DFT results

At the HISS+SOC level, a (100) slab of ScLa2Ge2 in P4/mbm (7.5 Å thin film) shows a N(E) within ~0.2 eV of E_F of 0.911 states/eV per atom. According to DFT (LDA), TiLa4AsTe2 in P2/m has a N(E) within ~0.2 eV of E_F of 0.981 states/eV per atom, a degree of spin polarisation around E_F of 25.37 % and a largest local spin magnetic moment μ_spin of 2.216 μB. According to DFT-PBEsol, Sb2RuFeO6 in P4/mmm has a N(E) within ~0.2 eV of E_F of 0.505 states/eV per atom, a degree of spin polarisation around E_F of -34.97 % and a largest local spin magnetic moment μ_spin of 3.311 μB. At the DFT-PBEsol level, Ir7Cr in Fm-3m (biaxially strained by +3% in the (111) plane) shows a N(E) within ~0.2 eV of E_F of 0.921 states/eV per atom, a degree of spin polarisation around E_F of 15.71 %, a largest local spin magnetic moment μ_spin of 2.091 μB, a magnetocrystalline anisotropy energy density (positive for an easy axis) of 0.181 MJ/m³, an orbital moment of the most magnetic element of 0.095 μB and an elastic strain energy of 55.40 meV/atom. At the DFT-PBEsol level, CrB-type YGe shows a N(E) within ~0.2 eV of E_F of 0.491 states/eV per atom, a mean Fermi speed of 4.634 10⁵ m/s, a polycrystalline shear modulus in the Voigt-Reuss-Hill approximation of 59.05 GPa, a Hill-averaged Young's modulus of 144.5 GPa, a Poisson's ratio (Hill) of 0.223 and a polycrystalline longitudinal sound velocity of 5.217 km s⁻¹. At the DFT-r2SCAN level, Sn2Mn2Ba in I4/mmm ([100], [001] shear strain component = +1.5%) shows a N(E) within ~0.2 eV of E_F of 0.218 states/eV per atom, a largest local spin magnetic moment μ_spin of 4.257 μB, an elastic strain energy of 0.516 meV/atom and a shear stress of 0.424 GPa. According to rev-vdW-DF2, TiWVC3 in P3m1 has a N(E) within ~0.2 eV of E_F of 0.479 states/eV per atom. According to DFT (LDA), BaMgGaSn2 in I-4m2 has a N(E) within ~0.2 eV of E_F of 0.420 states/eV per atom. According to DFT (LDA), Mo3RhPt2 in P4/mmm has a N(E) within ~0.2 eV of E_F of 0.736 states/eV per atom. According to DFT-PBEsol, ordered MnIn0.5Ga0.5 in P4/mmm has a N(E) within ~0.2 eV of E_F of 0.453 states/eV per atom, a mean Fermi speed of 4.143 10⁵ m/s, a degree of spin polarisation around E_F of -22.97 % and a largest local spin magnetic moment μ_spin of 2.549 μB. At the DFT-HSE06 level, MoNbC2 in P-6m2 shows a N(E) within ~0.2 eV of E_F of 0.381 states/eV per atom, a mean Fermi speed of 4.512 10⁵ m/s, a polycrystalline shear modulus in the Voigt-Reuss-Hill approximation of 178.8 GPa, a Hill-averaged Young's modulus of 456.1 GPa, an elastic modulus C11 of 554.6 GPa and an elastic modulus C12 of 248.0 GPa. At the PBEsol+SOC level, Al2CoLaAg in P4/mmm shows a N(E) within ~0.2 eV of E_F of 0.603 states/eV per atom. At the r²SCAN+rVV10 level, Ni2CuSc3 in P4/mmm shows a N(E) within ~0.2 eV of E_F of 0.650 states/eV per atom. At the DFT-PBEsol level, AgDySe2 in R-3m (remark: doubtful) shows a N(E) within ~0.2 eV of E_F of 1.578 states/eV per atom. At the r²SCAN-L level, ZrTiW2Si2 in P4mm shows a N(E) within ~0.2 eV of E_F of 0.650 states/eV per atom. According to BEEF-vdW, Al4Ru5W in P4/mmm has a N(E) within ~0.2 eV of E_F of 0.732 states/eV per atom. At the DFT-r2SCAN level, a (100) slab of PtFe8 in I4/mmm (17.1 Å thin film) shows a N(E) within ~0.2 eV of E_F of 0.571 states/eV per atom, a degree of spin polarisation around E_F of -57.34 % and a largest local spin magnetic moment μ_spin of 3.131 μB. At the HISS level, a (10-10) slab of GaY6As2 in P-62m (13.6 Å thin film) shows a N(E) within ~0.2 eV of E_F of 0.600 states/eV per atom. At the TM level, ScCoC2 in Amm2 shows a N(E) within ~0.2 eV of E_F of 0.377 states/eV per atom. According to DFT-PBEsol, LaFe2In2B in P4/mmm has a N(E) within ~0.2 eV of E_F of 0.721 states/eV per atom, a polycrystalline shear modulus in the Voigt-Reuss-Hill approximation of 84.68 GPa, a Hill-averaged Young's modulus of 207.2 GPa, an elastic modulus C11 of 266.6 GPa, an elastic modulus C12 of 66.01 GPa and an elastic modulus C13 of 71.66 GPa. At the BLYP level, CuCoAgTi in Pmmm shows a N(E) within ~0.2 eV of E_F of 0.962 states/eV per atom and a mean Fermi speed of 2.507 10⁵ m/s. At the DFT-r2SCAN level, TiHfCN in P2/m shows a N(E) within ~0.2 eV of E_F of 0.294 states/eV per atom. At the N12 level, the (110) surface of Ba2LuWO6 in Fm-3m (5.9 Å film) shows a N(E) within ~0.2 eV of E_F of 0.418 states/eV per atom. At the mBEEF level, Cu3Ge in Pm-3m shows a N(E) within ~0.2 eV of E_F of 0.305 states/eV per atom and a mean Fermi speed of 10.20 10⁵ m/s.